[HSE06] Rb2KCrI6 (space group #148): calculated Eg = 2.03 eV
[HSE06] Li6AsP (space group #187): calculated Eg = 1.20 eV
[vdW-DF-cx] Mo2S3 (space group #11): calculated Eg = 0.00 eV
[GW (G0W0@r2SCAN)] alpha-VO(SO4): calculated Eg = 3.55 eV
[CAM-B3LYP] RbY(TeO3)2 (space group Pnma), on the r2SCAN structure: calculated Eg = 7.29 eV
[r2SCAN] BiPt3O4 (space group Pm-3n): calculated Eg = 0.00 eV
[HSE06] RbAg2F3 (space group #59): calculated Eg = 2.06 eV
[HSE06] Ag2CdSnS4 (space group Ama2), on the lattice of Ag2ZnSnS4: calculated Eg = 1.20 eV
[HSE06] RbKGeSeS2 (space group C2/m): calculated Eg = 2.98 eV
[HSE06+D3] Pb3Bi2Po2S4 (space group R-3m): calculated Eg = 0.48 eV
[HSE06] In4GeS3 (space group #59), (100) surface plane, film 8.3 angstroms in thickness: calculated Eg = 0.00 eV
[r2SCAN+U] AlWO4 (space group #11): calculated Eg = 2.19 eV